First-principles data

1. tetragonal Ti₂Pd₂GaSb (space group I-42d): r2SCAN shifted to the HSE06 gap calculated absorption onset energy minus bandgap 0.31 eV, direct absorption onset at α = 10 μm⁻¹ 1.48 eV, direct absorption coefficient at 589 nm 75 per μm, ideal solar cell efficiency for a 0.5 μm thick absorber with direct absorption only 21.0 %
2. amorphous Ga20Ge18S50Se12: r2SCAN+rVV10 (remark: a learned potential made the glass) optical dielectric constant 5.54, static dielectric constant 9.97
3. trigonal PdAuSb₂ (space group P-3m1), (10-10) surface plane, 7.4 Å thick film: MS-B86bl work function φ 4.64 eV
4. hexagonal V₄Ni₃ (space group P6/mmm): MACE-MPA-0 (machine-learned potential) GH 83.64 GPa, VRH Young's modulus 215.8 GPa, c11 313.0 GPa, c12 122.2 GPa, c13 96.86 GPa, c33 289.1 GPa